r2SCAN with HSE06 band edges predicts that the As interstitial in zinc-blende GeSi has a reorganisation energy λ for hole capture by a centre of charge -1 of 0.09 eV, an avg. phonon energy (h⁺ capture at q = -1) of 39 meV and a S (Huang–Rhys, lower bound) for h⁺ capture at q = -1 of 2.2.